Computed values

DFT-r2SCAN predicts that C dissolved in Ni at 650 K has a grain boundary segregation free energy of -0.683 eV, a solute segregation energy at the strongest trapping site of -0.882 eV and a solute-induced volume change ΔV per solute atom of 7.17 Å^3.

DFT-r2SCAN predicts that Nb in Cu at 550 K has a grain boundary segregation free energy of -0.714 eV, a solute segregation energy at the strongest trapping site of -0.826 eV and a solute-induced volume change ΔV per solute atom of 8.15 Å^3.